First-principles data

orthorhombic lanthanum gallium technetium oxide (LaGaTcO5) [Pbam]
functional: HSE06
computed least direct gap: 3.20 eV

rhombohedral intermetallic La4Ag2PbGa [R-3m]
functional: HSE06
remark: doubtful: it includes the strain energy of another functional's geometry
formation energy: -0.52 eV per atom

calcium zincate (CaZn2(OH)6·2H2O)
functional: r²SCAN
elastic constant (C44): 15.7 GPa
elastic constant (C55): 10.8 GPa
elastic constant (C66): 22.0 GPa
elastic constant (C15): 5.4 GPa
elastic constant (C25): 1.1 GPa
elastic constant (C35): 4.5 GPa

rhombohedral thallium dysprosium selenide (TlDySe2) [R-3m], Dy self-interstitial (Dy_i)
functional: r²SCAN+rVV10 with HSE06 band edges
remark: 4f levels left out
transition level above valence band (+3/+2): 0.51 eV
transition level below conduction band (+3/+2): 1.19 eV
transition level above valence band (+2/+1): 0.53 eV
transition level below conduction band (+2/+1): 1.17 eV
transition level above valence band (+1/0): 1.26 eV
transition level below conduction band (+1/0): 0.44 eV

orthorhombic tantalum vanadium oxide (TaVO4) [Pmn2_1]
functional: MACE-MPA-0 (machine-learned potential)
remark: without LO-TO splitting
highest zone-center phonon: 781 cm⁻¹

antifluorite magnesium silicide (111) on top of zinc-blende beryllium telluride (110)
functional: r²SCAN+rVV10
work of separation: 0.39 J/m²
shortest distance across: 2.33 Å
interface dipole: -0.69 eV

tetragonal palladium tin antimonide (Pd14SnSb) [P4/mmm]
functional: r²SCAN
nearest neighbours (Pd–Pd): 2.77 Å
nearest neighbours (Pd–Sb): 2.77 Å
nearest neighbours (Pd–Sn): 2.77 Å

orthorhombic yttrium rhodium silicide (YRhSi) [Pnma]
functional: r²SCAN
shear modulus: 66.4 GPa
Young's modulus: 170 GPa
Poisson ratio: 0.28
density: 6.77 g/cm³
hydrostatic bulk modulus: 130 GPa
universal anisotropy index: 0.75

orthorhombic intermetallic Sc3Zr3In2 [Pmmm]
functional: r²SCAN
bulk modulus: 78 GPa

rhombohedral ordered Hf0.5Ti0.5N [R-3m]
functional: r²SCAN
permittivity at 633 nm (ε1): -11
permittivity at 633 nm (ε2): 3.7

tetragonal intermetallic Sr3YAg4 [P4/mmm]
functional: r²SCAN
remark: metallic, and in good metals electrons carry most of the heat
bulk over shear modulus: 2.21
longitudinal sound speed: 3.22 km/s
transverse sound speed: 1.71 km/s
mean sound speed: 1.91 km/s
Debye temperature: 187 K
minimum lattice thermal conductivity: 0.40 W/(m K)

P-3m1 Zr5Te6(11-20) on R-3m GeSb2Te4(0001)
functional: r²SCAN+rVV10
remark: this method failed a lab check: work of separation
work of separation: 0.669 J/m²